First-principles data

- ScCrOS2 (space group Pnma): an independent-particle absorption spectrum (r2SCAN, shifted to HSE06's gap) (remark: by direct transitions alone, 0.29 eV above the indirect gap) optical absorption edge taken at α = 1 μm⁻¹ 2.63 eV
- LiMg3HgAuAl2O8 (space group P2/m): r2SCAN with independent particles and HSE06's gap, where absorption reaches 1 per μm optical absorption edge taken at α = 1 μm⁻¹ 1.77 eV
- Ca3GeO (space group Pnma), gap: HSE06, wavelength: 589, thickness: 500: r2SCAN+rVV10 with independent particles and HSE06's gap, where absorption reaches 1 per μm optical absorption edge taken at α = 1 μm⁻¹ 0.66 eV
- Cu2ZnGeSe2S2 (space group Pmn21): r2SCAN with independent particles and HSE06's gap, where absorption reaches 1 per μm optical absorption edge taken at α = 1 μm⁻¹ 1.63 eV
- Cu2CdSiTeSe3 (space group Cm): r2SCAN+rVV10 with independent particles and HSE06's gap, where absorption reaches 1 per μm optical absorption edge taken at α = 1 μm⁻¹ 1.48 eV
- tetragonal lanthanum oxyfluoride (space group P4/nmm): r2SCAN with independent particles and HSE06's gap, where absorption reaches 1 per μm (remark: by direct transitions alone, 0.27 eV above the indirect gap) optical absorption edge taken at α = 1 μm⁻¹ 6.64 eV